Simulation summary

## Fe$_4$GaAl$_3$ in I4/mmm, tetragonal
r²SCAN results
conventional cell volume: 204.3 Å³
number of formula units Z: 2
volume per atom: 12.77 Å³

## Ho$_3$GaSe$_2$ in Immm, orthorhombic
r²SCAN results
cell volume V (Z = 2): 287.4 Å³

## cubic Sr2Si in Fm-3m
revTPSS results
volume of the conventional unit cell (Z = 4): 443.6 Å³
volume per atom: 36.97 Å³

## Sr$_2$MnZrO$_6$ in Fm$\bar{3}$m, cubic
r2SCAN+U results
volume of the conventional unit cell: 496.4 Å³
number of atoms in the cell: 40

## Mn4RuSi3 in P-31m
r²SCAN results
conventional cell volume: 212.3 Å³
number of formula units Z: 2

## GaGe3Si6 in I-4m2
PBEsol results
unit cell volume: 421.6 Å³
number of atoms in the cell: 20

## fluorite-type LuH$_2$ in Fm$\bar{3}$m, cubic
SCAN results
unit cell volume (Z = 4): 122.6 Å³
volume per atom: 10.22 Å³

## Y2CF2 in P-3m1
r²SCAN results
volume of the unit cell (Z = 1): 73.51 Å³
volume per atom: 14.70 Å³